Simulation summary

YNi3Ga2 (space group No. 191) was studied in r²SCAN, where its resistivity rise at 300 K equals 0.36 % per K, its resistivity at 77 K equals 3.7 μΩ cm, its resistivity of 8nm wire along best of three axes at 300 K equals 12 μΩ cm, its current weighted mean free path at 300 K equals 7.0 nm, its Drude lifetime at 300 K equals 14 fs and its electronic thermal conductivity by Wiedemann Franz at 300 K equals 33 W/(m K).
Within r²SCAN, ThSi2-type barium digermanide is found to have a resistivity rise at 300 K of 0.35 % per K, a resistivity at 77 K of 23 μΩ cm, a resistivity of 8nm wire along best of three axes at 300 K of 120 μΩ cm, a current weighted mean free path at 300 K of 3.1 nm, a Drude lifetime at 300 K of 5.9 fs and an electronic thermal conductivity by Wiedemann Franz at 300 K of 6.6 W/(m K).